DFT results

crystal; space group; system; method; bulk modulus [GPa]; lab value
tetragonal Al1 Cl4 Cs2 F4 Sc1; No. 139; -; PET-MAD-S 1.6 (machine-learned potential); 49; -
cubic Al2 C1 Cu1 Ti3; No. 227; -; r2SCAN; 158; -
orthorhombic Ag1 Sc1 Zr1; No. 63; -; r2SCAN; 86; -
triclinic H7 O9 P3 Rb2; No. 2; -; r2SCAN; 16; -
tetragonal Hf1 Mo1 Ta1 W1; No. 99; -; PET-OMat-S (machine-learned potential); 186; -
rhombohedral LiB (lithium monoboride); No. 166; -; r²SCAN+D4; 39; LiB (P63/mmc): bulk modulus 48 GPa
cubic Ca3 Mg1 Sr1; No. 221; -; r2SCAN; 18; -
FeNiSi; Pnma; -; PBEsol; 227; -
rhombohedral C2 Mg1 N4 Zn1; No. 166; -; PBEsol; 113; -
AuZnAl; Fddd; -; r2SCAN; 105; -
cubic Li1 Mg2 Tl1; No. 225; -; r2SCAN; 39; -
monoclinic Lu2 O5 Ti1; No. 15; -; r2SCAN; 163; -
In2Ga2GeO8; C2/m; -; MACE-MPA-0 (machine-learned potential); 133; -
trigonal As2 C2 Mn1 Ti3; No. 156; -; r2SCAN; 168; -
double perovskite LiLa₂NbO₆; -; -; r2SCAN; 103; -
orthorhombic In1 S5 Sc1 Sr2; No. 36; -; r2SCAN; 46; -
hexagonal In1 La1 Rh1; No. 189; -; r2SCAN; 90; -
tetragonal Co1 Ga4 Ir3; No. 139; -; r2SCAN; 222; -
orthorhombic Mn1 Ni4; No. 71; -; r2SCAN; 188; -
rhombohedral Co8 Mn4 Si1 Sn3; No. 166; -; PET-OMat-S (machine-learned potential); 182; -
orthorhombic Nb1 Ni1 Ta1; No. 65; -; PBEsol; 208; -
monoclinic Cd2 Hg1 Na2 Te4; No. 15; -; r2SCAN; 22; -
Yb2PdPtSb2; P-4m2; -; PBEsol; 91; -
wüstite (iron(II) oxide); -; -; LDA; 218; bulk modulus 146 GPa (B1 (NaCl type), 300 K, nonstoichiometric FexO, hydrostatic compression, pressure derivative 4, diamond-anvil synchrotron XRD)
monoclinic O3 Rb3 S1 V1; No. 11; -; r2SCAN; 25; -
orthorhombic O4 Sb1 Sc1; No. 65; -; PBEsol; 184; -
hexagonal Mn1 Re3; No. 194; -; r2SCAN; 304; -
orthorhombic B3 V1 W4; No. 63; -; r2SCAN; 332; -
trigonal ordered MgTe₀.₈Se₀.₂; No. 156; -; r²SCAN+rVV10; 40; -
monoclinic As3 Be2 P1 Sn2; No. 5; -; r2SCAN; 71; -
wurtzite gallium antimonide; -; -; r²SCAN+rVV10; 56; GaSb (4-coordinated, F-43m): bulk modulus 56.1 GPa
monoclinic Al2 As1 In1 N1 P1; No. 6; 1/1 superlattice; PET-MAD-S 1.6 (machine-learned potential); 88; -